First-principles data

[PET-OMat-S (machine-learned potential)] Ni₂Ru₇ (space group Immm): unit cell volume = 238.1 Å³, number of atoms in the cell = 18
[optB88-vdW] delta′-NbN (space group P63/mmc): unit cell volume = 43.47 Å³, number of atoms in the cell = 4
[vdW-DF-cx] ZrSe3 (space group P21/m): cell volume V = 186.3 Å³, number of atoms in the cell = 8, volume per atom = 23.29 Å³
[SevenNet-l3i5 (machine-learned potential)] InCu₅Sn₂ (space group Pmm2): cell volume (8 atoms) = 132.7 Å³
[GGA-PBEsol] Sr₂AuO₄ (space group I4/mmm): conventional cell volume = 203.8 Å³, number of formula units Z = 2
[LDA] CoPdSi₂ (space group P2₁): unit-cell volume = 95.36 Å³, number of atoms in the cell = 8
[MACE-MPA-0 (machine-learned potential)] ZrTa₂C₃ (space group P3̄m1): cell volume V = 70.28 Å³, number of atoms in the cell = 6
[LDA] In₅PSb₄ (space group R3m): volume of the unit cell (hexagonal axes, 30 atoms) = 957.1 Å³
[r²SCAN] Nb₁₅OsB₁₆ (space group Cmm2): volume of the unit cell (Z = 2) = 722.6 Å³
[PET-OMat-S (machine-learned potential)] Pb₄CuSe₂Te₃ (space group I4mm): unit cell volume = 608.6 Å³, number of formula units Z = 2
[HSE06] UBi₂O₆ (space group P3̄m1): unit cell volume = 123.6 Å³, number of atoms in the cell = 9
[PET-OMat-S (machine-learned potential)] CsHgAs₃O₆ (space group R3): cell volume V (hexagonal axes) = 716.7 Å³, number of formula units Z = 3